DFT results

At the r²SCAN level, tetragonal magnesium cobalt hydride shows a calculated density of 2.93 g/cm^3, a formation energy with respect to competing phases of -59 meV per atom and a cohesive energy of the solid of 2.78 eV per atom. Measurements on Mg2CoH5 (P4/nmm) find a density of 2.82 g/cm³.

According to r²SCAN, TbTaOs2 (Fm-3m) has a calculated density of 17.08 g/cm^3, a formation energy with respect to competing phases of 126 meV per atom and a density of states at the Fermi level of 0.13 per eV per atom.

At the r²SCAN level, gamma-P3N5 (Imm2) shows a calculated density of 3.61 g/cm^3, a formation energy with respect to competing phases of 88 meV per atom and a cohesive energy of the solid of 4.60 eV per atom. Experimentally, it has a density of 3.65 g/cm³ (γ).

At the r2SCAN+rVV10 level, Heusler Pd$_{2}$TiAl shows a calculated density of 8.05 g/cm^3, a formation energy with respect to competing phases of -28 meV per atom, a cohesive energy of the solid of 5.16 eV per atom and a density of states at the Fermi level of 0.81 per eV per atom.

According to r²SCAN, LiMg$_{6}$Zn$_{2}$ScO$_{10}$ (No. 12) has a calculated density of 4.28 g/cm^3, a formation energy with respect to competing phases of 35 meV per atom and a cohesive energy of the solid of 5.09 eV per atom.

According to r²SCAN, Nb$_{4}$ReRu$_{3}$ (No. 229) has a calculated density of 11.26 g/cm^3, a cohesive energy of the solid of 6.77 eV per atom and a density of states at the Fermi level of 1.06 per eV per atom.

At the r²SCAN level, LiLu$_{2}$O$_{2}$N (No. 164) shows a calculated density of 9.19 g/cm^3, a formation energy with respect to competing phases of 55 meV per atom and a cohesive energy of the solid of 6.21 eV per atom.

At the r2SCAN+rVV10 level, KNaSe (No. 62) shows a calculated density of 2.85 g/cm^3, a formation energy with respect to competing phases of -44 meV per atom and a cohesive energy of the solid of 2.90 eV per atom.

At the r²SCAN level, CaLa$_{2}$Au$_{3}$Sn$_{3}$ (No. 160) shows a calculated density of 8.80 g/cm^3, a cohesive energy of the solid of 4.20 eV per atom and a density of states at the Fermi level of 0.26 per eV per atom.

According to r²SCAN, Cs$_{3}$AgO (No. 194) has a calculated density of 4.27 g/cm^3, a formation energy with respect to competing phases of 28 meV per atom and a cohesive energy of the solid of 2.23 eV per atom.

According to r2SCAN+rVV10, KAuI2 (C2/m) has a calculated density of 5.02 g/cm^3, a formation energy with respect to competing phases of 110 meV per atom and a cohesive energy of the solid of 2.68 eV per atom.

According to r²SCAN, Rb2OsTaO6 (Fm-3m) has a calculated density of 8.36 g/cm^3, a cohesive energy of the solid of 5.55 eV per atom and a density of states at the Fermi level of 0.097 per eV per atom.